Simulation summary

formula & space group & theory & result \\
\hline
tetragonal Ag$_{2}$MgSe$_{4}$Si & I-42m & r²SCAN+rVV10 & Ag c-axis RMS displacement at 298 K 0.184 Å; root mean square atomic displacement (Ag, ⊥ c, 298 K) 0.219 Å; Mg c-axis RMS displacement at 298 K 0.163 Å; root mean square atomic displacement (Mg, ⊥ c, 298 K) 0.137 Å; Si c-axis RMS displacement at 298 K 0.112 Å; root mean square atomic displacement (Si, ⊥ c, 298 K) 0.110 Å \\
orthorhombic AgSTl & Pnma & DFT (r2SCAN) & root mean square displacement (RMSD) of S along the crystallographic a axis at 298 K 0.198 Å; RMS atomic displacement (S, b axis, 298 K) 0.130 Å; S c-axis RMS displacement at 298 K 0.147 Å \\
YBi2Cu2O4Se2 & I4/mmm & r²SCAN+rVV10 & O c-axis RMS displacement at 298 K 0.094 Å; root mean square atomic displacement (O, ⊥ c, 298 K) 0.077 Å; Se c-axis RMS displacement at 298 K 0.096 Å; root mean square atomic displacement (Se, ⊥ c, 298 K) 0.102 Å \\
rhombohedral BaSeSrTe & R3m & r²SCAN+rVV10 & Ba c-axis RMS displacement at 298 K 0.107 Å; root mean square atomic displacement (Ba, ⊥ c, 298 K) 0.105 Å; Sr c-axis RMS displacement at 298 K 0.105 Å; root mean square atomic displacement (Sr, ⊥ c, 298 K) 0.108 Å; Te c-axis RMS displacement at 298 K 0.104 Å; root mean square atomic displacement (Te, ⊥ c, 298 K) 0.106 Å \\
orthorhombic La$_{4}$LiNiO$_{8}$ & Cmmm & r²SCAN+U & root mean square displacement (RMSD) of Li along the crystallographic a axis at 298 K 0.083 Å; RMS atomic displacement (Li, b axis, 298 K) 0.214 Å; Li c-axis RMS displacement at 298 K 0.083 Å; root mean square displacement (RMSD) of La along the crystallographic a axis at 298 K 0.075 Å; RMS atomic displacement (La, b axis, 298 K) 0.060 Å; La c-axis RMS displacement at 298 K 0.077 Å \\
Lu2NiMnO6 & P21/c & r²SCAN+U & root mean square displacement (RMSD) of Lu along the crystallographic a axis at 298 K 0.065 Å; RMS atomic displacement (Lu, b axis, 298 K) 0.058 Å; Lu c-axis RMS displacement at 298 K 0.068 Å; root mean square displacement (RMSD) of Ni along the crystallographic a axis at 298 K 0.061 Å; RMS atomic displacement (Ni, b axis, 298 K) 0.060 Å; Ni c-axis RMS displacement at 298 K 0.059 Å \\
orthorhombic AlAs$_{2}$Na$_{3}$ & Ibam & DFT (r2SCAN) & root mean square displacement (RMSD) of Na along the crystallographic a axis at 298 K 0.171 Å; RMS atomic displacement (Na, b axis, 298 K) 0.167 Å; Na c-axis RMS displacement at 298 K 0.189 Å; root mean square displacement (RMSD) of Al along the crystallographic a axis at 298 K 0.114 Å; RMS atomic displacement (Al, b axis, 298 K) 0.108 Å; Al c-axis RMS displacement at 298 K 0.105 Å \\
monoclinic La$_{2}$O$_{6}$ScV & P2$_{1}$/c & r²SCAN+U & root mean square displacement (RMSD) of La along the crystallographic a axis at 298 K 0.071 Å; RMS atomic displacement (La, b axis, 298 K) 0.074 Å; La c-axis RMS displacement at 298 K 0.071 Å; root mean square displacement (RMSD) of Sc along the crystallographic a axis at 298 K 0.060 Å; RMS atomic displacement (Sc, b axis, 298 K) 0.061 Å; Sc c-axis RMS displacement at 298 K 0.061 Å \\
monoclinic CsMnF$_{4}$·2H$_{2}$O & C2/c & r²SCAN+U & root mean square displacement (RMSD) of F along the crystallographic a axis at 298 K 0.145 Å; RMS atomic displacement (F, b axis, 298 K) 0.169 Å; F c-axis RMS displacement at 298 K 0.171 Å \\
NaCo(SO4)F·2H2O & P21/m & r²SCAN+U & root mean square displacement (RMSD) of O along the crystallographic a axis at 298 K 0.121 Å; RMS atomic displacement (O, b axis, 298 K) 0.140 Å; O c-axis RMS displacement at 298 K 0.123 Å; root mean square displacement (RMSD) of F along the crystallographic a axis at 298 K 0.116 Å; RMS atomic displacement (F, b axis, 298 K) 0.089 Å; F c-axis RMS displacement at 298 K 0.129 Å \\
monoclinic Ag$_{2}$AlTe$_{3}$ & Cc & r²SCAN+rVV10 & root mean square displacement (RMSD) of Te along the crystallographic a axis at 298 K 0.144 Å; RMS atomic displacement (Te, b axis, 298 K) 0.143 Å; Te c-axis RMS displacement at 298 K 0.147 Å \\
tetragonal Sc$_{4}$Se$_{3}$Si & I4/mmm & DFT (r2SCAN) & Sc c-axis RMS displacement at 298 K 0.089 Å; root mean square atomic displacement (Sc, ⊥ c, 298 K) 0.086 Å; Si c-axis RMS displacement at 298 K 0.080 Å; root mean square atomic displacement (Si, ⊥ c, 298 K) 0.076 Å; Se c-axis RMS displacement at 298 K 0.082 Å; root mean square atomic displacement (Se, ⊥ c, 298 K) 0.076 Å \\
NdTaO4 & C2/c & DFT (r2SCAN) & root mean square displacement (RMSD) of O along the crystallographic a axis at 298 K 0.082 Å; RMS atomic displacement (O, b axis, 298 K) 0.079 Å; O c-axis RMS displacement at 298 K 0.082 Å \\
orthorhombic HfMnSi & Pnma & DFT (r2SCAN) & root mean square displacement (RMSD) of Si along the crystallographic a axis at 298 K 0.064 Å; RMS atomic displacement (Si, b axis, 298 K) 0.061 Å; Si c-axis RMS displacement at 298 K 0.069 Å \\
monoclinic Mn(SeO$_{3}$)$_{2}$ (manganese(IV) selenite) & P2$_{1}$/c & r²SCAN+U & root mean square displacement (RMSD) of Mn along the crystallographic a axis at 298 K 0.066 Å; RMS atomic displacement (Mn, b axis, 298 K) 0.081 Å; Mn c-axis RMS displacement at 298 K 0.073 Å; root mean square displacement (RMSD) of Se along the crystallographic a axis at 298 K 0.078 Å; RMS atomic displacement (Se, b axis, 298 K) 0.090 Å; Se c-axis RMS displacement at 298 K 0.083 Å \\
alpha-CuNaO$_{4}$P & - & DFT (r2SCAN) & root mean square displacement (RMSD) of P along the crystallographic a axis at 298 K 0.071 Å; RMS atomic displacement (P, b axis, 298 K) 0.089 Å; P c-axis RMS displacement at 298 K 0.073 Å; root mean square displacement (RMSD) of O along the crystallographic a axis at 298 K 0.091 Å; RMS atomic displacement (O, b axis, 298 K) 0.112 Å; O c-axis RMS displacement at 298 K 0.099 Å \\
triclinic Al$_{3}$Ca$_{3}$N$_{5}$ & P-1 & DFT (r2SCAN) & root mean square displacement (RMSD) of Ca along the crystallographic a axis at 298 K 0.090 Å; RMS atomic displacement (Ca, b axis, 298 K) 0.094 Å; Ca c-axis RMS displacement at 298 K 0.080 Å; root mean square displacement (RMSD) of Al along the crystallographic a axis at 298 K 0.062 Å; RMS atomic displacement (Al, b axis, 298 K) 0.067 Å; Al c-axis RMS displacement at 298 K 0.063 Å \\
monoclinic La$_{2}$MgO$_{6}$Rh & P2$_{1}$/c & DFT (r2SCAN) & root mean square displacement (RMSD) of La along the crystallographic a axis at 298 K 0.074 Å; RMS atomic displacement (La, b axis, 298 K) 0.075 Å; La c-axis RMS displacement at 298 K 0.072 Å; root mean square displacement (RMSD) of Mg along the crystallographic a axis at 298 K 0.068 Å; RMS atomic displacement (Mg, b axis, 298 K) 0.068 Å; Mg c-axis RMS displacement at 298 K 0.066 Å \\
ZnMnSnO4 & P4122 & r²SCAN+U & O c-axis RMS displacement at 298 K 0.079 Å; root mean square atomic displacement (O, ⊥ c, 298 K) 0.080 Å \\
Bi2(SO4)(TeO3)2 & C2/c & DFT (r2SCAN) & root mean square displacement (RMSD) of S along the crystallographic a axis at 298 K 0.115 Å; RMS atomic displacement (S, b axis, 298 K) 0.116 Å; S c-axis RMS displacement at 298 K 0.103 Å; root mean square displacement (RMSD) of O along the crystallographic a axis at 298 K 0.151 Å; RMS atomic displacement (O, b axis, 298 K) 0.152 Å; O c-axis RMS displacement at 298 K 0.134 Å \\
x-dicalcium silicate & P2$_{1}$/c & DFT (r2SCAN) & root mean square displacement (RMSD) of Ca along the crystallographic a axis at 298 K 0.102 Å; RMS atomic displacement (Ca, b axis, 298 K) 0.090 Å; Ca c-axis RMS displacement at 298 K 0.107 Å; root mean square displacement (RMSD) of Si along the crystallographic a axis at 298 K 0.080 Å; RMS atomic displacement (Si, b axis, 298 K) 0.078 Å; Si c-axis RMS displacement at 298 K 0.085 Å \\
monoclinic Ba$_{4}$F$_{2}$O$_{3}$ & C2/m & DFT (r2SCAN) & root mean square displacement (RMSD) of Ba along the crystallographic a axis at 298 K 0.111 Å; RMS atomic displacement (Ba, b axis, 298 K) 0.103 Å; Ba c-axis RMS displacement at 298 K 0.103 Å; root mean square displacement (RMSD) of O along the crystallographic a axis at 298 K 0.117 Å; RMS atomic displacement (O, b axis, 298 K) 0.112 Å; O c-axis RMS displacement at 298 K 0.117 Å \\
monoclinic BeBr$_{4}$Tl$_{2}$ & P2$_{1}$/m & r²SCAN+rVV10 & root mean square displacement (RMSD) of Br along the crystallographic a axis at 298 K 0.173 Å; RMS atomic displacement (Br, b axis, 298 K) 0.184 Å; Br c-axis RMS displacement at 298 K 0.161 Å \\
rhombohedral Ba$_{3}$TeO$_{6}$ (barium orthotellurate) & R-3 & DFT (r2SCAN) & Ba c-axis RMS displacement at 298 K 0.101 Å; root mean square atomic displacement (Ba, ⊥ c, 298 K) 0.095 Å; Te c-axis RMS displacement at 298 K 0.079 Å; root mean square atomic displacement (Te, ⊥ c, 298 K) 0.078 Å; O c-axis RMS displacement at 298 K 0.114 Å; root mean square atomic displacement (O, ⊥ c, 298 K) 0.109 Å \\